Calculated properties

Compound & Space group & Case & Functional & Remark & Result & experimental value \\
\hline
amorphous Ge$_{27}$S$_{21}$Se$_{26}$Te$_{26}$ & - & - & r2SCAN with HSE06's shift & a learned potential made the glass; this method failed a lab check: Tauc gap, between like materials & calculated Tauc gap energy E$_{T}$ 1.176 eV & - \\
Zr4In5Al2 & P2/m & - & DFT (r2SCAN) & - & magnetisation μ$_{0M}$ 0.012 T; spin polarization at the Fermi level 11 % & - \\
TmRhB4 & Pbam & - & DFT (r2SCAN) & - & average volume per atom 9.9 Å³ per atom & - \\
La3Mg2Au3In & Amm2 & - & DFT (r2SCAN) & - & DOS at the Fermi level (SOC included) 0.66 per eV per atom & - \\
I4/mmm Y2BiO2(101) on C2/c BiVO4(010) & - & - & r2SCAN+rVV10 & - & shortest distance across the interface 2.21 Å; interface dipole (ID) -2.96 eV & - \\
InGaAs$_{2}$(100) (P$\bar{4}$m2) [zincblende (110)] with a CuAl$_{2}$(110) (I4/mcm) overlayer & - & - & r2SCAN+rVV10 with HSE06 band edges & this method failed a lab check: a barrier's change between two metals on one substrate & n-type barrier height 0.298 eV; p-type barrier height 0.261 eV & - \\
IrPd$_{2}$Te$_{4}$ & C2/m, #12 & - & DFT (r2SCAN) & - & unscreened plasma frequency 3.70 eV; v$_{F}$,rms 5.02 ×10⁵ m/s; ρλ 19.2 ×10⁻¹⁶ Ω m²; ħω_p,min 3.24 eV; largest principal plasma frequency 4.00 eV; ρλ along the most favorable axis 16.1 ×10⁻¹⁶ Ω m² & - \\
amorphous In$_{0.63}$Zn$_{0.22}$Hf$_{0.08}$Sn$_{0.07}$O$_{1.465}$ & - & - & r2SCAN with HSE06's shift & a learned potential made the glass & n (λ = 633 nm) 2.111 & - \\
La2Pt3AgZn4 & P-4m2 & - & DFT (r2SCAN) & - & ε″ (interband, 0.5 eV) 87; ε″ (interband, 0.75 eV) 63; ε″ (interband, 1 eV) 37; ε″ (interband, 1.25 eV) 24; ε″ (interband, 1.5 eV) 21; ε″ (interband, 2 eV) 12 & - \\
Hg$_{5}$CsCl$_{11}$ & C2/m, #12 & - & r2SCAN+rVV10 & - & m$_{e}$* (3° from c*) 0.32 m₀; electron effective mass along [010] 0.68 m₀; m$_{e}$* at 3° from a 0.76 m₀ & - \\
Pd7InP2Te2 & I4/mmm & - & DFT (r2SCAN) & - & orbital-resolved DOS at E$_{F}$ for Pd 4d (eV⁻¹ per Pd atom) 0.13; orbital-resolved DOS at E$_{F}$ for In 5s (eV⁻¹ per In atom) 0.075; orbital-resolved DOS at E$_{F}$ for In 5p (eV⁻¹ per In atom) 0.19; orbital-resolved DOS at E$_{F}$ for P 3p (eV⁻¹ per P atom) 0.27; orbital-resolved DOS at E$_{F}$ for Te 5s (eV⁻¹ per Te atom) 0.020; orbital-resolved DOS at E$_{F}$ for Te 5p (eV⁻¹ per Te atom) 0.52 & - \\
(311)-oriented Pd$_{2}$Si surface & Fm$\bar{3}$m, #225 & 11.9 Å film & hybrid DFT (HSE06) & - & calculated band gap 0.00 eV & bulk Pd2Si (P-62m): band gap 0 eV (a metal, no gap) \\
YPd6Si4 & P-6m2 & (20-21) surface & DFT (r2SCAN) & - & specific surface energy 1.29 J/m2 & - \\
InGaAs$_{2}$(100) (P$\bar{4}$m2) [zincblende (110)] on SiO$_{2}$(10$\bar{1}$1) (P3$_{2}$21), fit 2 & - & - & r2SCAN+rVV10 & - & shortest distance across the interface 1.79 Å & - \\
Rb2ZnSnTe4 & I-42m & - & r2SCAN+rVV10 & - & energy above the ground-state hull 0.0 meV per atom; cohesive energy 2.88 eV/atom; crystal density 5.19 g cm⁻³; spin-orbit-corrected formation energy per atom -0.776 eV/atom & - \\
N-phase NbNaO$_{3}$ & - & - & DD-RSH-CAM with spin-orbit coupling & - & calculated excess of the smallest direct bandgap over the fundamental bandgap at the DD-RSH-CAM level 0.00 eV & - \\
Cu$_{3}$Ba$_{2}$O$_{4}$I$_{2}$ & I4/mmm, #139 & - & DFT (r2SCAN) & - & magnetisation μ$_{0M}$ 0.043 T; spin polarization at the Fermi level 50 % & - \\
HgCu$_{2}$O$_{4}$ & I4$_{1}$/a, #88 & - & DFT (r2SCAN) & - & strongest infrared line wavenumber 656 cm-1; IR intensity of the most intense mode 884 km/mol; sum of infrared (IR) band intensities 2281 km/mol; largest ω$_{LO}$ among the polar modes 686 cm-1 & - \\
W$_{2}$BiTlO$_{8}$ & C2/c, #15 & - & DFT (r2SCAN) & - & number of 6p electrons per bismuth atom in filled states 1.1; occupied Bi 6p band centre relative to the VBM -4.33 eV; number of 5d electrons per tungsten atom in filled states 3.1; occupied W 5d band centre relative to the VBM -4.45 eV; number of 2p electrons per oxygen atom in filled states 4.8; occupied O 2p band centre relative to the VBM -2.81 eV & - \\
NiMnSi$_{2}$ & Cm, #8 & - & DFT (r2SCAN) & - & absolute value of the nuclear quadrupole coupling constant of nickel 7.90 MHz; highest ν$_{NQR}$(Ni) 3.95 MHz & - \\
Rb$_{2}$SeBr$_{4}$ & I4/mmm, #139 & +1% biaxial strain in the (110) plane & hybrid DFT (HSE06) & - & calculated minimum direct band gap 2.970 eV & - \\
MnSrS$_{2}$ & Cmcm, #63 & - & DFT (r2SCAN) & - & electron effective mass m* 0.95 m₀ & - \\
NiCu$_{2}$RbCl$_{8}$ & P$\bar{3}$, #147 & - & r2SCAN+U+rVV10 & - & ⟨q$_{Bader}$⟩(Rb) 0.88 e; ⟨q$_{Bader}$⟩(Cu) 0.99 e; ⟨q$_{Bader}$⟩(Ni) 1.17 e; ⟨q$_{Bader}$⟩(Cl) -0.50 e & - \\
(100)-oriented ordered Hg$_{0.4}$Zn$_{0.6}$Se surface & Imm2, #44 & 6.2 Å film & HISS & - & calculated band gap 2.50 eV & - \\